Sc6Ni2Si [Immm] | PBEsol | elastic shear modulus: 36 GPa | elastic modulus: 96 GPa